Simulation summary

formula & symmetry & case & functional & result \\
\hline
LuBi2O4Br & P4/mmm & at 300 K & r2SCAN & median v$_g$ (heat carriers, highest-κ direction) 1.9 km s⁻¹; median lifetime of heat-carrying phonons along the direction of highest thermal conductivity 14 ps \\
MnSnO4 & Cmmm & at 300 K & r2SCAN+U & median speed of heat-carrying phonons along the lowest-κ direction 3.1 km s⁻¹; median τ$_{ph}$ (heat carriers, lowest-κ direction) 16 ps \\
trigonal BaPdRhO6 & P312 & 300 K & r2SCAN & median v$_g$ (heat carriers, highest-κ direction) 2.0 km s⁻¹; median lifetime of heat-carrying phonons along the direction of highest thermal conductivity 5.7 ps \\
monoclinic KCr$_5$S$_8$ & #12 & temp. 600 K & r2SCAN & median speed of heat-carrying phonons along the lowest-κ direction 2.0 km s⁻¹; median τ$_{ph}$ (heat carriers, lowest-κ direction) 6.6 ps \\
orthorhombic samarium(III) bromide & #63 & temp. 300 K & r2SCAN+rVV10 & median speed of heat-carrying phonons along the lowest-κ direction 1.0 km s⁻¹; median τ$_{ph}$ (heat carriers, lowest-κ direction) 28 ps \\
h-boron nitride & #194 & temp. 600 K & r2SCAN+rVV10 & median speed of heat-carrying phonons along the lowest-κ direction 2.5 km s⁻¹; median τ$_{ph}$ (heat carriers, lowest-κ direction) 2.9 ps \\
monoclinic niobium tetrabromide & #12 & temp. 300 K & r2SCAN+rVV10 & median v$_g$ (heat carriers, highest-κ direction) 1.6 km s⁻¹; median lifetime of heat-carrying phonons along the direction of highest thermal conductivity 5.6 ps \\
orthorhombic aluminium oxychloride & #59 & temp. 600 K & r2SCAN+rVV10 & median v$_g$ (heat carriers, highest-κ direction) 4.5 km s⁻¹; median lifetime of heat-carrying phonons along the direction of highest thermal conductivity 8.9 ps \\
trigonal InSiS$_3$ & #162 & temp. 600 K & r2SCAN+rVV10 & median v$_g$ (heat carriers, highest-κ direction) 2.9 km s⁻¹; median lifetime of heat-carrying phonons along the direction of highest thermal conductivity 12 ps \\
BiZnO2F & P4mm & at 300 K & r2SCAN+rVV10 & median speed of heat-carrying phonons along the lowest-κ direction 1.6 km s⁻¹; median τ$_{ph}$ (heat carriers, lowest-κ direction) 33 ps \\
monoclinic Bi$_2$IrO$_6$ & #7 & temp. 300 K & r2SCAN & median speed of heat-carrying phonons along the lowest-κ direction 1.2 km s⁻¹; median τ$_{ph}$ (heat carriers, lowest-κ direction) 6.0 ps \\
PtSnSe4 & P2/m & at 300 K & r2SCAN+rVV10 & median speed of heat-carrying phonons along the lowest-κ direction 0.86 km s⁻¹; median τ$_{ph}$ (heat carriers, lowest-κ direction) 56 ps \\
monoclinic pertechnetyl fluoride & #14 & temp. 300 K & r2SCAN+rVV10 & median speed of heat-carrying phonons 1.9 km s⁻¹; median relaxation time of heat-carrying phonons 5.3 ps \\
orthorhombic Mn$_2$O$_3$F & #38 & temp. 600 K & r2SCAN+U & median v$_g$ (heat carriers, highest-κ direction) 3.7 km s⁻¹; median lifetime of heat-carrying phonons along the direction of highest thermal conductivity 2.4 ps \\
tetragonal La$_2$CuZnAs$_2$O$_2$ & #115 & temp. 600 K & r2SCAN & median v$_g$ (heat carriers, highest-κ direction) 2.0 km s⁻¹; median lifetime of heat-carrying phonons along the direction of highest thermal conductivity 2.7 ps \\
triclinic BaAu$_2$SiSe$_3$S & #1 & temp. 300 K & r2SCAN+rVV10 & median v$_g$ (heat carriers, highest-κ direction) 1.1 km s⁻¹; median lifetime of heat-carrying phonons along the direction of highest thermal conductivity 8.5 ps \\